Cu1 Ga1 La1 Rh1 Sn1 (space group P4/nmm, #129) was studied in DFT-r2SCAN, where its energy above the hull (EAH) equals 15 meV atom⁻¹, its cohesive energy equals 4.56 eV/atom, its total density of states (TDOS) at EF equals 0.45 per eV per atom, its band-structure Sommerfeld coefficient γ_band equals 5.30 mJ/(mol K²), its crystal density equals 8.05 g/cm^3 and its formation energy with SOC equals -0.684 eV/atom.
Ga2 Pt1 Sr1 (space group Cmcm, #63) was studied in DFT-r2SCAN, where its energy above the hull (EAH) equals 0.0 meV atom⁻¹, its cohesive energy equals 4.12 eV/atom, its total density of states (TDOS) at EF equals 0.47 per eV per atom, its band-structure Sommerfeld coefficient γ_band equals 4.44 mJ/(mol K²), its crystal density equals 8.02 g/cm^3 and its formation energy with SOC equals -0.823 eV/atom.
Au2 Ge1 Y1 (space group Cmcm, #63) was studied in DFT-r2SCAN, where its energy above the hull (EAH) equals 31 meV atom⁻¹, its cohesive energy equals 4.41 eV/atom, its total density of states (TDOS) at EF equals 0.38 per eV per atom, its band-structure Sommerfeld coefficient γ_band equals 3.56 mJ/(mol K²), its crystal density equals 11.62 g/cm^3 and its formation energy with SOC equals -0.713 eV/atom.
Within DFT-r2SCAN, Ca2 Co4 Ga2 La1 (space group C2/m, #12) is found to have an energy above the hull (EAH) of 139 meV atom⁻¹, a cohesive energy of 3.79 eV/atom, a total density of states (TDOS) at EF of 0.51 per eV per atom, a band-structure Sommerfeld coefficient γ_band of 10.89 mJ/(mol K²) and a crystal density of 5.68 g/cm^3.
Ag2 Co1 La3 (space group Cmmm, #65) was studied in DFT-r2SCAN, where its energy above the hull (EAH) equals 66 meV atom⁻¹, its cohesive energy equals 3.85 eV/atom, its total density of states (TDOS) at EF equals 0.72 per eV per atom, its band-structure Sommerfeld coefficient γ_band equals 10.20 mJ/(mol K²) and its crystal density equals 7.18 g/cm^3.
Within DFT-r2SCAN, Ba1 Ir1 Ni2 (space group R3̄m, #166) is found to have an energy above the hull (EAH) of 26 meV atom⁻¹, a cohesive energy of 4.75 eV/atom, a total density of states (TDOS) at EF of 1.25 per eV per atom, a band-structure Sommerfeld coefficient γ_band of 11.76 mJ/(mol K²), a crystal density of 8.95 g/cm^3 and a formation energy with SOC of -0.139 eV/atom.
Within DFT-r2SCAN, Au1 Pd1 Pt1 Zn1 (space group F4̄3m, #216) is found to have an energy above the hull (EAH) of 88 meV atom⁻¹, a cohesive energy of 3.96 eV/atom, a total density of states (TDOS) at EF of 0.28 per eV per atom, a band-structure Sommerfeld coefficient γ_band of 2.64 mJ/(mol K²), a crystal density of 15.24 g/cm^3 and a formation energy with SOC of -0.285 eV/atom.
Within DFT-r2SCAN, Na3 Pa2 Se6 Ti1 (space group C2/m, #12) is found to have an energy above the hull (EAH) of 38 meV atom⁻¹, a cohesive energy of 4.49 eV/atom, a total density of states (TDOS) at EF of 0.36 per eV per atom, a band-structure Sommerfeld coefficient γ_band of 10.1 mJ/(mol K²), a crystal density of 5.90 g/cm^3 and a formation energy with SOC of -1.501 eV/atom.
La5 Sn3 Sr1 (space group P6₃/mcm, #193) was studied in DFT-r2SCAN, where its energy above the hull (EAH) equals 25 meV atom⁻¹, its cohesive energy equals 4.19 eV/atom, its total density of states (TDOS) at EF equals 0.53 per eV per atom, its band-structure Sommerfeld coefficient γ_band equals 11.34 mJ/(mol K²), its crystal density equals 6.38 g/cm^3 and its formation energy with SOC equals -0.718 eV/atom.
La2Pd3Au (space group Fmmm) was studied in DFT-r2SCAN, where its energy above the hull (EAH) equals 63 meV atom⁻¹, its cohesive energy equals 4.75 eV/atom, its total density of states (TDOS) at EF equals 0.48 per eV per atom, its band-structure Sommerfeld coefficient γ_band equals 6.72 mJ/(mol K²), its crystal density equals 9.52 g/cm^3 and its formation energy with SOC equals -0.816 eV/atom.
Mg2ZnGa8 (space group P4/mmm) was studied in DFT-r2SCAN, where its energy above the hull (EAH) equals 91 meV atom⁻¹, its cohesive energy equals 2.51 eV/atom, its total density of states (TDOS) at EF equals 0.32 per eV per atom, its band-structure Sommerfeld coefficient γ_band equals 8.4 mJ/(mol K²) and its crystal density equals 5.66 g/cm^3.
Au1 Ga4 Ir3 Y2 (space group P4̄m2, #115) was studied in DFT-r2SCAN, where its energy above the hull (EAH) equals 68 meV atom⁻¹, its cohesive energy equals 5.18 eV/atom, its total density of states (TDOS) at EF equals 0.48 per eV per atom, its band-structure Sommerfeld coefficient γ_band equals 11.3 mJ/(mol K²), its crystal density equals 11.25 g/cm^3 and its formation energy with SOC equals -0.740 eV/atom.
Within DFT-r2SCAN, Y6Cu2Al (space group Immm) is found to have an energy above the hull (EAH) of 4 meV atom⁻¹, a cohesive energy of 4.23 eV/atom, a total density of states (TDOS) at EF of 0.76 per eV per atom, a band-structure Sommerfeld coefficient γ_band of 16.11 mJ/(mol K²) and a crystal density of 4.86 g/cm^3.
Within DFT-r2SCAN, TiAs2 (space group Pnma) is found to have an energy above the hull (EAH) of 20 meV atom⁻¹, a cohesive energy of 4.16 eV/atom, a total density of states (TDOS) at EF of 0.19 per eV per atom, a band-structure Sommerfeld coefficient γ_band of 1.38 mJ/(mol K²) and a crystal density of 6.50 g/cm^3.
Within r²SCAN+rVV10, Ge1 La5 S4 (space group I4/m, #87) is found to have an energy above the hull (EAH) of 1 meV atom⁻¹, a cohesive energy of 5.96 eV/atom, a total density of states (TDOS) at EF of 0.44 per eV per atom, a band-structure Sommerfeld coefficient γ_band of 10.3 mJ/(mol K²) and a crystal density of 5.64 g/cm^3.
Within DFT-r2SCAN, SrAg12 (space group I4/mmm) is found to have an energy above the hull (EAH) of 20 meV atom⁻¹, a cohesive energy of 2.85 eV/atom, a total density of states (TDOS) at EF of 0.30 per eV per atom, a band-structure Sommerfeld coefficient γ_band of 9.1 mJ/(mol K²) and a crystal density of 9.11 g/cm^3.
Within DFT-r2SCAN, Ba2 O6 Pa1 Pd1 (space group P4/mmm, #123) is found to have an energy above the hull (EAH) of 38 meV atom⁻¹, a cohesive energy of 5.94 eV/atom, a total density of states (TDOS) at EF of 0.08 per eV per atom, a band-structure Sommerfeld coefficient γ_band of 1.8 mJ/(mol K²), a crystal density of 7.56 g/cm^3 and a formation energy with SOC of -2.794 eV/atom.
Al1 Au4 (space group Cmmm, #65) was studied in DFT-r2SCAN, where its energy above the hull (EAH) equals 22 meV atom⁻¹, its cohesive energy equals 3.65 eV/atom, its total density of states (TDOS) at EF equals 0.27 per eV per atom, its band-structure Sommerfeld coefficient γ_band equals 3.20 mJ/(mol K²), its crystal density equals 14.96 g/cm^3 and its formation energy with SOC equals -0.191 eV/atom. In experiments on Al1 Au4 (cubic), the density is 16.38 g/cm³ (X-ray density from lattice constant).
Within DFT-r2SCAN, C3 V2 Zr2 (space group C2/m, #12) is found to have an energy above the hull (EAH) of 82 meV atom⁻¹, a cohesive energy of 6.96 eV/atom, a total density of states (TDOS) at EF of 0.45 per eV per atom, a band-structure Sommerfeld coefficient γ_band of 7.42 mJ/(mol K²) and a crystal density of 6.11 g/cm^3.
Within DFT-r2SCAN, Cd1 Ce2 Pd2 (space group P4/mbm, #127) is found to have an energy above the hull (EAH) of 0.0 meV atom⁻¹, a cohesive energy of 4.17 eV/atom, a total density of states (TDOS) at EF of 0.86 per eV per atom, a band-structure Sommerfeld coefficient γ_band of 10.10 mJ/(mol K²) and a crystal density of 8.44 g/cm^3.
Within DFT-r2SCAN, Au4 Pd1 Sr1 (space group P6̄m2, #187) is found to have an energy above the hull (EAH) of 0.0 meV atom⁻¹, a cohesive energy of 3.80 eV/atom, a total density of states (TDOS) at EF of 0.27 per eV per atom, a band-structure Sommerfeld coefficient γ_band of 3.84 mJ/(mol K²), a crystal density of 13.14 g/cm^3 and a formation energy with SOC of -0.541 eV/atom.
Ca1 La6 Mg2 (space group C2/m, #12) was studied in DFT-r2SCAN, where its energy above the hull (EAH) equals 22 meV atom⁻¹, its cohesive energy equals 3.28 eV/atom, its total density of states (TDOS) at EF equals 0.88 per eV per atom, its band-structure Sommerfeld coefficient γ_band equals 18.72 mJ/(mol K²) and its crystal density equals 4.79 g/cm^3.
Sb1 Ti1 Zr1 (space group I4/mmm, #139) was studied in DFT-r2SCAN, where its energy above the hull (EAH) equals 0.0 meV atom⁻¹, its cohesive energy equals 5.04 eV/atom, its total density of states (TDOS) at EF equals 0.43 per eV per atom, its band-structure Sommerfeld coefficient γ_band equals 3.06 mJ/(mol K²), its crystal density equals 6.99 g/cm^3 and its formation energy with SOC equals -0.729 eV/atom.
Within DFT-r2SCAN, Ba5 Mg19 Si12 (space group P6̄2m, #189) is found to have an energy above the hull (EAH) of 0.0 meV atom⁻¹, a cohesive energy of 3.07 eV/atom, a total density of states (TDOS) at EF of 0.03 per eV per atom, a band-structure Sommerfeld coefficient γ_band of 2.9 mJ/(mol K²) and a crystal density of 2.96 g/cm^3.
Ba1 Ge1 Ir2 P1 (space group I4mm, #107) was studied in DFT-r2SCAN, where its energy above the hull (EAH) equals 0.0 meV atom⁻¹, its cohesive energy equals 5.59 eV/atom, its total density of states (TDOS) at EF equals 0.36 per eV per atom, its band-structure Sommerfeld coefficient γ_band equals 4.30 mJ/(mol K²), its crystal density equals 9.90 g/cm^3 and its formation energy with SOC equals -0.857 eV/atom.
Within DFT-r2SCAN, Cu7 Si2 (space group P3̄m1, #164) is found to have an energy above the hull (EAH) of 57 meV atom⁻¹, a cohesive energy of 4.09 eV/atom, a total density of states (TDOS) at EF of 0.24 per eV per atom, a band-structure Sommerfeld coefficient γ_band of 5.04 mJ/(mol K²) and a crystal density of 7.93 g/cm^3.
shandite-type Ni₃Pb₂Se₂ was studied in DFT-r2SCAN, where its energy above the hull (EAH) equals 115 meV atom⁻¹, its cohesive energy equals 3.79 eV/atom, its total density of states (TDOS) at EF equals 0.48 per eV per atom, its band-structure Sommerfeld coefficient γ_band equals 7.98 mJ/(mol K²), its crystal density equals 9.39 g/cm^3 and its formation energy with SOC equals -0.238 eV/atom.
Sc6IrP2 (space group P-62m) was studied in DFT-r2SCAN, where its energy above the hull (EAH) equals 72 meV atom⁻¹, its cohesive energy equals 5.26 eV/atom, its total density of states (TDOS) at EF equals 0.51 per eV per atom, its band-structure Sommerfeld coefficient γ_band equals 10.89 mJ/(mol K²), its crystal density equals 4.99 g/cm^3 and its formation energy with SOC equals -1.030 eV/atom.
Ag14 Ge1 Zn1 (space group Amm2, #38) was studied in DFT-r2SCAN, where its energy above the hull (EAH) equals 42 meV atom⁻¹, its cohesive energy equals 2.81 eV/atom, its total density of states (TDOS) at EF equals 0.30 per eV per atom, its band-structure Sommerfeld coefficient γ_band equals 11.2 mJ/(mol K²) and its crystal density equals 9.99 g/cm^3.
Al6 Au3 Sr2 (space group P6̄2m, #189) was studied in DFT-r2SCAN, where its energy above the hull (EAH) equals 32 meV atom⁻¹, its cohesive energy equals 3.78 eV/atom, its total density of states (TDOS) at EF equals 0.34 per eV per atom, its band-structure Sommerfeld coefficient γ_band equals 8.9 mJ/(mol K²), its crystal density equals 6.56 g/cm^3 and its formation energy with SOC equals -0.582 eV/atom.
Ga2 Pd8 Sc1 (space group C2/m, #12) was studied in DFT-r2SCAN, where its energy above the hull (EAH) equals 63 meV atom⁻¹, its cohesive energy equals 4.48 eV/atom, its total density of states (TDOS) at EF equals 0.39 per eV per atom, its band-structure Sommerfeld coefficient γ_band equals 10.0 mJ/(mol K²) and its crystal density equals 10.32 g/cm^3.
Within DFT-r2SCAN, ScNbCu (space group P4/nmm) is found to have an energy above the hull (EAH) of 118 meV atom⁻¹, a cohesive energy of 4.85 eV/atom, a total density of states (TDOS) at EF of 0.71 per eV per atom, a band-structure Sommerfeld coefficient γ_band of 5.04 mJ/(mol K²) and a crystal density of 6.39 g/cm^3.